Simulation summary

Zr3O (space group P63/mcm)
functional: r2SCAN meta-GGA
shear elastic modulus: 36 GPa
elastic modulus: 99 GPa

Cu3Sn (space group I4/mmm)
functional: r2SCAN meta-GGA
ω_p: 7.62 eV
rms electron group velocity at E_F: 11.1 ×10⁵ m/s
ρλ: 9.89 ×10⁻¹⁶ Ω m²
minimum unscreened plasma frequency: 7.46 eV
largest principal plasma frequency: 7.70 eV
best-axis ρλ: 9.75 ×10⁻¹⁶ Ω m²

BaGa12O19 (space group P63mc), at 600 K
functional: r2SCAN meta-GGA
median mean free path Λ of thermal energy carriers: 7.1 nm
median group velocity v_g of the heat carriers: 3.1 km s⁻¹
median relaxation time of heat-carrying phonons: 2.3 ps

monoclinic Ti₈CO₃ (space group C2/m)
functional: r2SCAN meta-GGA
electric field gradient V_zz at C: 0.12 ×10²¹ V/m²
η_Q(C): 0.10